CuHfScSe$_4$ (Imma, no. 74), free holes by HSE06 with spin–orbit coupling => Seebeck coefficient at 600 K (doping 1e+18 per cm³) 459 μV/K, Seebeck coefficient at 600 K (doping 1e+19 per cm³) 335 μV/K, Seebeck coefficient at 600 K (doping 1e+20 per cm³) 164 μV/K, Seebeck coefficient at 600 K (doping 1e+21 per cm³) 60 μV/K
Br$_5$RbSn$_2$ (I4/mcm, no. 140), electrons in the conduction band by r²SCAN with spin–orbit coupling => Seebeck coefficient at 600 K (doping 1e+18 per cm³) -553 μV/K, Seebeck coefficient at 600 K (doping 1e+19 per cm³) -355 μV/K, Seebeck coefficient at 600 K (doping 1e+20 per cm³) -163 μV/K, Seebeck coefficient at 600 K (doping 1e+21 per cm³) -71 μV/K
praseodymium bromide (PrBr$_3$) (P6$_3$/m, no. 176), free holes by HSE06 => Seebeck coefficient at 600 K (doping 1e+18 per cm³) 809 μV/K, Seebeck coefficient at 600 K (doping 1e+19 per cm³) 611 μV/K, Seebeck coefficient at 600 K (doping 1e+20 per cm³) 413 μV/K, Seebeck coefficient at 600 K (doping 1e+21 per cm³) 216 μV/K
SnGeTe2 (Pm), holes by HSE06 with spin–orbit coupling => Seebeck coefficient at 600 K (doping 1e+19 per cm³) 245 μV/K, Seebeck coefficient at 600 K (doping 1e+20 per cm³) 166 μV/K, Seebeck coefficient at 600 K (doping 1e+21 per cm³) 61 μV/K
Ca$_2$NNbO$_3$ (Cmc2$_1$, no. 36), electrons in the conduction band by r²SCAN with spin–orbit coupling => Seebeck coefficient at 600 K (doping 1e+18 per cm³) -670 μV/K, Seebeck coefficient at 600 K (doping 1e+19 per cm³) -472 μV/K, Seebeck coefficient at 600 K (doping 1e+20 per cm³) -283 μV/K, Seebeck coefficient at 600 K (doping 1e+21 per cm³) -126 μV/K
Cu$_2$MgS$_2$ (P-3m1, no. 164), electrons in the conduction band by r²SCAN with spin–orbit coupling => Seebeck coefficient at 600 K (doping 1e+18 per cm³) -377 μV/K, Seebeck coefficient at 600 K (doping 1e+19 per cm³) -191 μV/K, Seebeck coefficient at 600 K (doping 1e+20 per cm³) -67 μV/K
α-gallium phosphate, free holes by HSE06 with spin–orbit coupling (remark: The holes are so heavy that they may hop rather than move in bands, which the calculation assumes) => Seebeck coefficient at 600 K (doping 1e+18 per cm³) 863 μV/K, Seebeck coefficient at 600 K (doping 1e+19 per cm³) 665 μV/K, Seebeck coefficient at 600 K (doping 1e+20 per cm³) 466 μV/K, Seebeck coefficient at 600 K (doping 1e+21 per cm³) 266 μV/K
O$_5$TeZr (C2/c, no. 15), free holes by r²SCAN with spin–orbit coupling => Seebeck coefficient at 600 K (doping 1e+18 per cm³) 692 μV/K, Seebeck coefficient at 600 K (doping 1e+19 per cm³) 494 μV/K, Seebeck coefficient at 600 K (doping 1e+20 per cm³) 300 μV/K, Seebeck coefficient at 600 K (doping 1e+21 per cm³) 132 μV/K
Ba2Ti4O9F2 (C2/m), electrons by HSE06 with spin–orbit coupling => Seebeck coefficient at 600 K (doping 1e+18 per cm³) -726 μV/K, Seebeck coefficient at 600 K (doping 1e+19 per cm³) -528 μV/K, Seebeck coefficient at 600 K (doping 1e+20 per cm³) -329 μV/K, Seebeck coefficient at 600 K (doping 1e+21 per cm³) -124 μV/K
BiNb3O9 (P21/m), electrons by r²SCAN with spin–orbit coupling => Seebeck coefficient at 600 K (doping 1e+18 per cm³) -704 μV/K, Seebeck coefficient at 600 K (doping 1e+19 per cm³) -506 μV/K, Seebeck coefficient at 600 K (doping 1e+20 per cm³) -311 μV/K, Seebeck coefficient at 600 K (doping 1e+21 per cm³) -132 μV/K
zinc oxide (ZnO) (P6$_3$mc, no. 186), electrons in the conduction band by r²SCAN with spin–orbit coupling => Seebeck coefficient at 600 K (doping 1e+18 per cm³) -371 μV/K, Seebeck coefficient at 600 K (doping 1e+19 per cm³) -188 μV/K
As$_3$Sr$_2$Zn$_2$ (C2/m, no. 12), free holes by HSE06 with spin–orbit coupling => Seebeck coefficient at 600 K (doping 1e+18 per cm³) 534 μV/K, Seebeck coefficient at 600 K (doping 1e+19 per cm³) 352 μV/K, Seebeck coefficient at 600 K (doping 1e+20 per cm³) 157 μV/K, Seebeck coefficient at 600 K (doping 1e+21 per cm³) 16 μV/K
PtSnS4 (P2/m), holes by r²SCAN with spin–orbit coupling (remark: The undoped crystal's own electrons and holes change the coefficient by 10 μV/K or more up to 10¹⁸ per cm³ at 900 K, and the second set's often at heavier doping and lower temperature too. Those values hang on the gap, and on giving electrons and holes the same relaxation time. r2SCAN usually makes a gap too narrow. HSE06 gives these bands a gap of 1.82 eV) => Seebeck coefficient at 600 K (doping 1e+18 per cm³) 663 μV/K, Seebeck coefficient at 600 K (doping 1e+19 per cm³) 465 μV/K, Seebeck coefficient at 600 K (doping 1e+20 per cm³) 271 μV/K, Seebeck coefficient at 600 K (doping 1e+21 per cm³) 114 μV/K
magnesium tetrafluoroborate (Mg(BF$_4$)$_2$) (C2/m, no. 12), free holes by r²SCAN with spin–orbit coupling (remark: The holes are so heavy that they may hop rather than move in bands, which the calculation assumes) => Seebeck coefficient at 600 K (doping 1e+18 per cm³) 865 μV/K, Seebeck coefficient at 600 K (doping 1e+19 per cm³) 667 μV/K, Seebeck coefficient at 600 K (doping 1e+20 per cm³) 469 μV/K, Seebeck coefficient at 600 K (doping 1e+21 per cm³) 272 μV/K
As$_2$Te$_5$ (C2/m, no. 12), electrons in the conduction band by r²SCAN with spin–orbit coupling (remark: The undoped crystal's own electrons and holes change the coefficient by 10 μV/K or more up to 10²⁰ per cm³ at 300 K, up to 10²⁰ at 600 K and up to 10²⁰ at 900 K, and the second set's often at heavier doping and lower temperature too. Those values, of which some even have their sign reversed, hang on the overlap, and on giving electrons and holes the same relaxation time. r2SCAN can close a real gap. HSE06 gives these bands no gap) => Seebeck coefficient at 600 K (doping 1e+18 per cm³) -4 μV/K, Seebeck coefficient at 600 K (doping 1e+19 per cm³) -12 μV/K, Seebeck coefficient at 600 K (doping 1e+20 per cm³) -77 μV/K, Seebeck coefficient at 600 K (doping 1e+21 per cm³) -61 μV/K
InO$_3$Sc (P6$_3$/mmc, no. 194), electrons in the conduction band by HSE06 with spin–orbit coupling => Seebeck coefficient at 600 K (doping 1e+18 per cm³) -438 μV/K, Seebeck coefficient at 600 K (doping 1e+19 per cm³) -245 μV/K, Seebeck coefficient at 600 K (doping 1e+20 per cm³) -91 μV/K
N$_2$S$_3$Sm$_4$ (C2/m, no. 12), free holes by HSE06 => Seebeck coefficient at 600 K (doping 1e+18 per cm³) 600 μV/K, Seebeck coefficient at 600 K (doping 1e+19 per cm³) 403 μV/K, Seebeck coefficient at 600 K (doping 1e+20 per cm³) 214 μV/K, Seebeck coefficient at 600 K (doping 1e+21 per cm³) 68 μV/K
aluminum phosphate (AlPO$_4$) (P2$_1$, no. 4), electrons in the conduction band by r²SCAN with spin–orbit coupling => Seebeck coefficient at 600 K (doping 1e+18 per cm³) -510 μV/K, Seebeck coefficient at 600 K (doping 1e+19 per cm³) -313 μV/K, Seebeck coefficient at 600 K (doping 1e+20 per cm³) -135 μV/K
brannerite-type magnesium metavanadate, electrons in the conduction band by r²SCAN with spin–orbit coupling => Seebeck coefficient at 600 K (doping 1e+18 per cm³) -853 μV/K, Seebeck coefficient at 600 K (doping 1e+19 per cm³) -655 μV/K, Seebeck coefficient at 600 K (doping 1e+20 per cm³) -457 μV/K, Seebeck coefficient at 600 K (doping 1e+21 per cm³) -261 μV/K
PdSe2 (C2/c), holes by HSE06 with spin–orbit coupling => Seebeck coefficient at 600 K (doping 1e+18 per cm³) 583 μV/K, Seebeck coefficient at 600 K (doping 1e+19 per cm³) 532 μV/K, Seebeck coefficient at 600 K (doping 1e+20 per cm³) 337 μV/K, Seebeck coefficient at 600 K (doping 1e+21 per cm³) 152 μV/K
Ag2In2SiS6 (Cc), holes by HSE06 with spin–orbit coupling => Seebeck coefficient at 600 K (doping 1e+18 per cm³) 669 μV/K, Seebeck coefficient at 600 K (doping 1e+19 per cm³) 472 μV/K, Seebeck coefficient at 600 K (doping 1e+20 per cm³) 283 μV/K, Seebeck coefficient at 600 K (doping 1e+21 per cm³) 134 μV/K
rhombohedral bismuth selenide, electrons in the conduction band by r²SCAN with spin–orbit coupling (remark: The undoped crystal's own electrons and holes change the coefficient by 10 μV/K or more up to 10¹⁸ per cm³ at 300 K, up to 10¹⁹ at 600 K and up to 10¹⁹ at 900 K, and the second set's often at heavier doping and lower temperature too. Those values hang on the gap, and on giving electrons and holes the same relaxation time. r2SCAN usually makes a gap too narrow. HSE06 gives these bands a gap of 0.09 eV) => Seebeck coefficient at 600 K (doping 1e+19 per cm³) -141 μV/K, Seebeck coefficient at 600 K (doping 1e+20 per cm³) -88 μV/K
CaZn2As2 (P-3m1), electrons by r²SCAN with spin–orbit coupling (remark: The undoped crystal's own electrons and holes change the coefficient by 10 μV/K or more up to 10¹⁸ per cm³ at 900 K, and the second set's often at heavier doping and lower temperature too. Those values hang on the gap, and on giving electrons and holes the same relaxation time. r2SCAN usually makes a gap too narrow. HSE06 gives these bands a gap of 1.18 eV) => Seebeck coefficient at 600 K (doping 1e+18 per cm³) -535 μV/K, Seebeck coefficient at 600 K (doping 1e+19 per cm³) -343 μV/K, Seebeck coefficient at 600 K (doping 1e+20 per cm³) -182 μV/K, Seebeck coefficient at 600 K (doping 1e+21 per cm³) -67 μV/K
ditellurium pentoxide (Te$_2$O$_5$) (P2$_1$, no. 4), electrons in the conduction band by r²SCAN with spin–orbit coupling => Seebeck coefficient at 600 K (doping 1e+18 per cm³) -634 μV/K, Seebeck coefficient at 600 K (doping 1e+19 per cm³) -436 μV/K, Seebeck coefficient at 600 K (doping 1e+20 per cm³) -243 μV/K, Seebeck coefficient at 600 K (doping 1e+21 per cm³) -75 μV/K
MgSe$_8$Zn$_7$ (F-43m, no. 216), electrons in the conduction band by HSE06 with spin–orbit coupling => Seebeck coefficient at 600 K (doping 1e+18 per cm³) -336 μV/K, Seebeck coefficient at 600 K (doping 1e+19 per cm³) -155 μV/K, Seebeck coefficient at 600 K (doping 1e+20 per cm³) -46 μV/K
Mg6HfO8 (Fm-3m), holes by HSE06 with spin–orbit coupling => Seebeck coefficient at 600 K (doping 1e+18 per cm³) 831 μV/K, Seebeck coefficient at 600 K (doping 1e+19 per cm³) 633 μV/K, Seebeck coefficient at 600 K (doping 1e+20 per cm³) 434 μV/K, Seebeck coefficient at 600 K (doping 1e+21 per cm³) 235 μV/K
Cs$_2$GeLi$_2$O$_4$ (P-1, no. 2), free holes by r²SCAN with spin–orbit coupling (remark: The holes are so heavy that they may hop rather than move in bands, which the calculation assumes) => Seebeck coefficient at 600 K (doping 1e+18 per cm³) 779 μV/K, Seebeck coefficient at 600 K (doping 1e+19 per cm³) 580 μV/K, Seebeck coefficient at 600 K (doping 1e+20 per cm³) 382 μV/K, Seebeck coefficient at 600 K (doping 1e+21 per cm³) 187 μV/K
HoLiS$_2$ (R-3m, no. 166), electrons in the conduction band by HSE06 => Seebeck coefficient at 600 K (doping 1e+18 per cm³) -599 μV/K, Seebeck coefficient at 600 K (doping 1e+19 per cm³) -401 μV/K, Seebeck coefficient at 600 K (doping 1e+20 per cm³) -211 μV/K, Seebeck coefficient at 600 K (doping 1e+21 per cm³) -69 μV/K
calcium peroxide (CaO$_2$) (I4/mmm, no. 139), electrons in the conduction band by r²SCAN with spin–orbit coupling => Seebeck coefficient at 600 K (doping 1e+18 per cm³) -778 μV/K, Seebeck coefficient at 600 K (doping 1e+19 per cm³) -580 μV/K, Seebeck coefficient at 600 K (doping 1e+20 per cm³) -384 μV/K, Seebeck coefficient at 600 K (doping 1e+21 per cm³) -209 μV/K
Hg$_2$MgS$_3$ (Cmc2$_1$, no. 36), electrons in the conduction band by HSE06 with spin–orbit coupling => Seebeck coefficient at 600 K (doping 1e+18 per cm³) -362 μV/K, Seebeck coefficient at 600 K (doping 1e+19 per cm³) -178 μV/K, Seebeck coefficient at 600 K (doping 1e+20 per cm³) -56 μV/K
AgF$_5$Ge (C2/c, no. 15), electrons in the conduction band by r²SCAN with spin–orbit coupling => Seebeck coefficient at 600 K (doping 1e+18 per cm³) -507 μV/K, Seebeck coefficient at 600 K (doping 1e+19 per cm³) -311 μV/K, Seebeck coefficient at 600 K (doping 1e+20 per cm³) -134 μV/K
CN$_5$O$_2$Rb (Cc, no. 9), electrons in the conduction band by r²SCAN with spin–orbit coupling (remark: The electrons are so heavy that they may hop rather than move in bands, which the calculation assumes) => Seebeck coefficient at 600 K (doping 1e+18 per cm³) -819 μV/K, Seebeck coefficient at 600 K (doping 1e+19 per cm³) -620 μV/K, Seebeck coefficient at 600 K (doping 1e+20 per cm³) -421 μV/K, Seebeck coefficient at 600 K (doping 1e+21 per cm³) -219 μV/K